Calculated properties

compound; space group; method; result
KCd4As3; R-3m; HSE06; "calculated minimum direct band gap 0.08 eV; calculated band gap in the presence of spin-orbit coupling 0.00 eV"
CsTiO6Br; P312; r2SCAN; "frequency of the lowest Γ-point optical mode (negative values denote imaginary frequencies) 57.04 cm^-1; mean high-frequency relative permittivity 3.681; mean long-wavelength refractive index 1.919"
FeSiF6; #2; r2SCAN+U; "44 component of the elastic stiffness tensor in Voigt notation 55.5 GPa; 55 component of the elastic stiffness tensor in Voigt notation 29.6 GPa; 66 component of the elastic stiffness tensor in Voigt notation 16.2 GPa; 14 component of the elastic stiffness tensor in Voigt notation -24.5 GPa; 15 component of the elastic stiffness tensor in Voigt notation 11.0 GPa; 16 component of the elastic stiffness tensor in Voigt notation 4.3 GPa"
AlAs0.25P0.75/AlAs0.5625P0.4375 interface, strained to GaP (001); -; HSE06 + spin-orbit coupling; "conduction band step from AlAs0.25P0.75 to AlAs0.5625P0.4375 0.052 eV; valence band step from AlAs0.5625P0.4375 to AlAs0.25P0.75 -0.222 eV; calculated bandgap of AlAs0.25P0.75 1.975 eV; calculated bandgap of AlAs0.5625P0.4375 1.806 eV"